DFT results

pyrite-type MnTe2 was studied in HSEsol, where its conventional cell volume equals 327.6 Å³ and its number of atoms in the cell equals 12.
monoclinic Pt2S2SeTe in Cm, monoclinic was studied in r2SCAN+rVV10, where its volume of the conventional unit cell equals 245.0 Å³ and its number of formula units Z equals 2.
rhombohedral La3CNCl2 in R3m, rhombohedral was studied in r2SCAN+rVV10, where its unit-cell volume (hexagonal axes, 21 atoms) equals 497.7 Å³.
Within MACE-MPA-0 (machine-learned potential), monoclinic BaZnSeS in P2/m, monoclinic is found to have a unit cell volume of 279.5 Å³, a number of formula units Z of 2 and a volume per atom of 34.94 Å³.
Within r2SCAN, tetragonal ScVFe2C in P4/mmm, tetragonal (remark: doubtful: a missing or small moment may come from starting with too little spin, or none) is found to have a conventional cell volume (5 atoms) of 59.14 Å³.
Within LAK, body-centered cubic Mo is found to have a unit cell volume (2 atoms) of 32.70 Å³.
Within PBE+D3(BJ), SnVS2Se2 in P-6m2 is found to have a conventional cell volume (Z = 1) of 122.7 Å³.
monoclinic Mg6Cd2Zn4Te9S3 in Pm, monoclinic was studied in PBEsol, where its unit cell volume (Z = 1) equals 695.1 Å³ and its volume per atom equals 28.96 Å³.
orthorhombic Ba4N2Se in Cmcm, orthorhombic was studied in PBEsol, where its unit-cell volume (28 atoms) equals 771.2 Å³ and its volume per atom equals 27.54 Å³.
Within PBEsol, orthorhombic Li2SiSSe2 in Cmc2_1, orthorhombic is found to have a cell volume V (24 atoms) of 512.9 Å³.
rhombohedral TaNb3Mo3Al in R3, rhombohedral was studied in MACE-MPA-0 (machine-learned potential), where its unit cell volume (hexagonal axes, 24 atoms) equals 407.9 Å³.
Within r2SCAN+rVV10, monoclinic Cs2Mg2SnTe4 in C2/m, monoclinic is found to have a unit cell volume of 676.4 Å³, a number of atoms in the cell of 18 and a volume per atom of 37.58 Å³.